Computed values

r2SCAN+U run on Cs3MnF6 (I4/mmm) (remark: the magnetic order is undecided) finished: net moment per formula unit = 4.0 μB
PBEsol run on Co8RuIr (P3m1) (remark: another spin order may be lower) finished: net moment per formula unit = 12.00 μB
LDA run on Mg4CoCu3 (P4/mmm) (remark: another spin order may be lower) finished: net moment per formula unit = 0.69 μB
r²SCAN run on Ca7Ag24ZnF48 (Cmm2) (remark: the magnetic order is undecided) finished: net moment per formula unit = 0.00 μB